DFT results

cubic CaRhH3 (calcium rhodium hydride) (Pm-3m) was studied in r²SCAN, where its formation enthalpy equals -0.65 eV/atom.